Simulation summary

Mg2RhZn (Cmcm), (110) surface, ending in half a plane of Zn over Mg | r²SCAN | outward relaxation of surface Zn atoms relative to the slab center -0.17 angstrom